Within HSE, Cs2ZnSnTe4 (I-42m) is found to have a conventional cell volume (16 atoms) of 634.6 Å³.
Within r²SCAN, orthorhombic Re2Si (Pnma) is found to have a volume of the conventional unit cell (12 atoms) of 165.1 Å³ and a volume per atom of 13.76 Å³.
NaTbMgHf2B5 (P-3m1) was studied in r²SCAN+rVV10, where its unit cell volume equals 285.2 Å³ and its number of formula units Z equals 2.
Within r²SCAN, tetragonal GaZnRh4Li2 (P4/mmm) is found to have a cell volume (8 atoms) of 102.5 Å³ and a volume per atom of 12.81 Å³.
cubic cadmium peroxide was studied in WC, where its unit cell volume equals 150.0 Å³ and its number of formula units Z equals 4.
Within PET-OMat-S (machine-learned potential), Ti2HfN3 (Immm) is found to have a cell volume V of 124.8 Å³, a number of atoms in the cell of 12 and a volume per atom of 10.40 Å³.
Within GGA-PBEsol, trigonal NbTa2N3 (P3) is found to have a cell volume of 134.5 Å³ and a number of formula units Z of 2.
Li5Sn2 (R-3m) was studied in r²SCAN+rVV10, where its unit-cell volume (hexagonal axes, 21 atoms) equals 374.9 Å³ and its volume per atom equals 17.85 Å³.